Simulation summary

At the r2SCAN meta-GGA level, Ni5Cu2Zn5 (C2/m, no. 12) shows a formation energy from the elements of -0.15 eV atom⁻¹.
At the HSE06 hybrid DFT level, rubidium tetrachlorocuprate(II) (Cmce, no. 64) shows a computed bandgap of 2.75 eV.
According to r²SCAN+rVV10, La8Sb4AsTe3 (R-3m, no. 166) has a volume-specific absorption cross-section σ_abs/V of a small sphere in H₂O (400–700 nm) of 10 μm²/μm³ and a volume-specific absorption cross-section σ_abs/V of a small sphere in H₂O (700–1350 nm) of 10 μm²/μm³.
At the MACE-MPA-0 (machine-learned potential) level, BaSrTi2O6 (Cm) shows a formation energy from the elements of -3.26 eV atom⁻¹.
At the r²SCAN+rVV10 level, C11H12N4O3S (P-1, no. 2) shows a C 2p PDOS per atom integrated over occupied states of 2.5, a centre of gravity of the occupied C 2p states with respect to the top of the valence band of -5.86 eV, a H 1s PDOS per atom integrated over occupied states of 0.6, a centre of gravity of the occupied H 1s states with respect to the top of the valence band of -6.84 eV, an O 2p PDOS per atom integrated over occupied states of 4.8 and a centre of gravity of the occupied O 2p states with respect to the top of the valence band of -4.09 eV.
At the r2SCAN meta-GGA level, MgCd5Te6(010) surface (Cm, no. 8) (6.9 Å thick film) shows a VBM depth below vacuum of 5.66 eV.
At the r²SCAN+rVV10 level, zircon-type ZrSiO4(110) surface shows a γ_surf of 1.63 J/m2.
According to r²SCAN+rVV10, Cs3Ag2CaCl9 (P-3m1) has an average Bader charge of Cs of 0.88 e, an average Bader charge of Ag of 0.85 e, an average Bader charge of Ca of 1.57 e and an average Bader charge of Cl of -0.66 e.
At the r2SCAN meta-GGA level, Ba2PdPtGa6 (R-3m, no. 166) shows an atomic volume of 22.4 Å³/atom.
At the r²SCAN + spin-orbit coupling level, positive charge carriers (holes) in ordered ZnSe0.5S0.5 (P-4m2, no. 115) shows a S (900 K, doping 1e+18 cm⁻³) of 703 uV/K, a S (900 K, doping 1e+19 cm⁻³) of 505 uV/K, a S (900 K, doping 1e+20 cm⁻³) of 313 uV/K and a S (900 K, doping 1e+21 cm⁻³) of 151 uV/K.
According to r²SCAN+U, TaV(PO4)3 (R3c, no. 161) has a V-projected spin moment magnitude from a calculation with spin-orbit coupling of 0.82 Bohr magnetons and a net spin moment with SOC of 1.00 μB per formula unit.
According to r²SCAN+U+rVV10, In2CrF6 (C2/m, no. 12) has a mass density of 5.09 g cm⁻³.
At the r2SCAN meta-GGA level, Sc6Zr2N (C2/c, no. 15) shows a Fermi-level density of states of 0.73 per eV per atom.
According to r2SCAN meta-GGA, elpasolite K2LiScF6 (Fm-3m, no. 225) has a density of states effective mass for electrons of 23 m₀, an effective conduction band density of states (300 K) of 2.8e+21 cm⁻³, an energy difference between the first and second conduction bands of 0.00 eV, an effective mass (holes) of 4.1 m₀, a hole density-of-states effective mass of 15 m₀ and a valence band effective density of states Nv at 300 K of 1.5e+21 cm⁻³.
According to r²SCAN+rVV10, BaY2Cl8 (C2/c, no. 15) has a barium electric field gradient (Vzz) of -6.81 ×10²¹ V/m², a (Vxx − Vyy)/Vzz at the Ba site of 0.76, an abs(CQ) for Ba of 38.9 MHz, a highest Ba NQR frequency of 21.2 MHz, an yttrium electric field gradient (Vzz) of -5.73 ×10²¹ V/m² and a (Vxx − Vyy)/Vzz at the Y site of 0.76.
According to r²SCAN+rVV10 with HSE06 band edges, C replacing Bi (CBi) in BaMg2Bi2 (P-3m1, no. 164) has a trap level Et − Ev (0/−) of 0.02 eV and a trap depth Ec − Et (0/−) of 1.10 eV.
At the r²SCAN+rVV10 level, C14H14F2N2NiO10S2 (P-1, no. 2) shows a band-gap shift per unit pressure of -95.7 meV/GPa, a computed band-gap deformation potential dE_g/d ln V of 1.52 eV and a bulk modulus −V(∂P/∂V) of 15.8 GPa.
According to r²SCAN+U, monoclinic ferric orthophosphate has an iron electric field gradient (Vzz) of -1.29 ×10²¹ V/m², a (Vxx − Vyy)/Vzz at the Fe site of 0.98, a phosphorus electric field gradient (Vzz) of 1.55 ×10²¹ V/m² and a (Vxx − Vyy)/Vzz at the P site of 0.48.
At the DFT (PBEsol) level, BaPdRuGe2 (I-4m2, no. 119) shows a formation energy from the elements of -0.59 eV atom⁻¹.
At the r2SCAN meta-GGA level, Sc3Bi2Se (Fddd) shows an imaginary part of the interband dielectric function averaged over 800–2500 nm of 11.2, an average C_abs/V of a small sphere in water (λ = 700–1350 nm) of 6.5 μm² per μm³ and an average C_abs/V of a small sphere in water (λ = 400–700 nm) of 13.4 μm² per μm³.
At the r2SCAN meta-GGA level, La2Pt3AuSb4 (P-4m2, no. 115) shows an interband imaginary permittivity ε″ at 0.5 eV of 61, an interband imaginary permittivity ε″ at 0.75 eV of 54, an interband imaginary permittivity ε″ at 1 eV of 28, an interband imaginary permittivity ε″ at 1.25 eV of 20, an interband imaginary permittivity ε″ at 1.5 eV of 17 and an interband imaginary permittivity ε″ at 2 eV of 19.
According to r²SCAN+rVV10, Cd3Te2S (P3m1) has a specific heat capacity at 300 K of 0.231 J g⁻¹ K⁻¹.
According to a dielectric-dependent hybrid + spin-orbit coupling, the AgNb0.5Sb0.5O3/strontium stannate heterojunction, pseudomorphic on KTaO3(001) (remark: this method failed a lab check: barrier for electrons) has a conduction band step from AgNb0.5Sb0.5O3 to SrSnO3 of 0.357 eV.
According to r²SCAN+rVV10, KCeHg2Br8 (P-1, no. 2) has a mean Bader atomic volume of potassium of 22.8 Å3, a mean Bader atomic volume of cerium of 20.9 Å3, a mean Bader atomic volume of mercury of 24.1 Å3 and a mean Bader atomic volume of bromine of 39.4 Å3.